Ba2PbWO6 (C2/m) was studied in r2SCAN, where its magnetic moment per atom equals 0.0 μ_B/atom.

hexagonal antiperovskite Ba3SbN (P63/mmc) was studied in r2SCAN+rVV10, where its magnetic moment per atom equals 0.0 μ_B/atom.

Within PBE, TlLiTe2 (I-42d) is found to have a magnetic moment per atom of 0.0 μ_B/atom.

Within r2SCAN, AlAcO3 (P63/mmc) is found to have a magnetic moment per atom of 0.0 μ_B/atom.

PtBaP (P213) was studied in PBEsol, where its magnetic moment per atom equals 0.0 μ_B/atom.

Within PBEsol, Al4Ni3Co (Im-3m) is found to have a magnetic moment per atom of 0.1 μ_B/atom.

ZnCd2TeO6 (I41/acd) was studied in r2SCAN+rVV10, where its magnetic moment per atom equals 0.0 μ_B/atom.

Within r2SCAN+rVV10, HfBrCl2 (Amm2) is found to have a magnetic moment per atom of 0.0 μ_B/atom.

FeNa2ON (I212121) was studied in r2SCAN, where its magnetic moment per atom equals 0.0 μ_B/atom.

Ga2B3P5O20 (P1) was studied in r2SCAN, where its magnetic moment per atom equals 0.0 μ_B/atom.

Within r2SCAN, OsUNaO6 (Cm) is found to have a magnetic moment per atom of 0.0 μ_B/atom.

Within r2SCAN, LaIrSi3 (I4mm) is found to have a magnetic moment per atom of 0.0 μ_B/atom.